Computed values

crystal & space group & system & theory & calculated band gap [eV] \\
\hline
NbReMo$_{2}$Se$_{8}$ & Pmm2 & -1.5% (010) biaxial strain & TM & 0.00 \\
GaSF & P3m1 & - & HSE & 4.56 \\
Y7SbS5 & Cmcm & - & HSE & 0.00 \\
AuCoP & F-43m & - & HSE12s & 0.00 \\
NaScIn$_{2}$Cl$_{6}$ & R3 & - & DD-PBE0 & 5.08 \\
GaBO$_{3}$ & Cmcm & - & DD-RSH-CAM with spin-orbit coupling & 7.33 \\
Cs$_{2}$Mg$_{2}$Po$_{3}$ & C2/m & - & HSE & 1.58 \\
Ca$_{2}$Zn$_{3}$Al & Cm & - & HSE & 0.00 \\
olivine LiMgPO$_{4}$ & - & - & r²SCAN & 6.48 \\
LiSc$_{2}$OsO$_{6}$ & P2$_{1}$/c & +0.5% (001) biaxial strain & r²SCAN & 0.72 \\
(101)-oriented alpha″-Fe$_{8}$N surface & - & slab thickness = 12.4 Å & HISS & 0.00 \\
ScGaInYN4 & Pm & - & HSE & 2.67 \\
Na$_{4}$OAt$_{2}$ & I4/mmm & - & HSE & 2.97 \\
SnH$_{3}$BrClF & Pnma & - & HISS & 4.79 \\
NiRuPt$_{14}$ & Amm2 & - & HSE & 0.00 \\
Y$_{6}$Ag$_{2}$S & P2$_{1}$/c & - & r²SCAN & 0.00 \\